Simulation summary

Calculations on TaNbMo in Fmm2 with r²SCAN yield a shear modulus of 63.0 GPa, a Young's modulus of 172 GPa, a Poisson ratio of 0.36, a density of 11.9 g/cm³, a hydrostatic bulk modulus of 209 GPa and a universal anisotropy index of 1.0. In experiments on TaNbMo (bcc, Im-3m), the bulk modulus is 174 GPa (polycrystal, as laser-clad deposit, some gas porosity).